{"formula": "YCo2P2", "sg": "P-3m1, #164", "xc": "r²SCAN", "states at the Fermi level [per eV per atom]": 0.61}